1. In2Ca5P6 (Pbam): HSE calculated direct band gap 1.18 eV, calculated energy gap including spin-orbit interaction 1.18 eV
2. G-lanthanum pyrosilicate: HSE calculated direct band gap 6.94 eV
3. MgCrVP2O10H2 (P-1): r2SCAN+U calculated direct band gap 1.61 eV
4. AuK4HCl2 (P2/m): r2SCAN+rVV10 calculated direct band gap 2.93 eV, calculated energy gap including spin-orbit interaction 2.80 eV
5. Cd2Na2OTe2 (P-1), non-spin-polarized: r²SCAN calculated direct band gap 1.51 eV
6. Rb3Tl3HgF8 (R-3m): HSE calculated direct band gap 4.14 eV, calculated energy gap including spin-orbit interaction 4.06 eV, calculated spin-orbit-corrected direct band-gap energy 4.09 eV
7. CuYTeS (R-3m): HSE calculated direct band gap 2.18 eV, calculated energy gap including spin-orbit interaction 1.72 eV, calculated spin-orbit-corrected direct band-gap energy 1.97 eV
8. YbKFr2F6 (Fm-3m): HSE calculated direct band gap 6.79 eV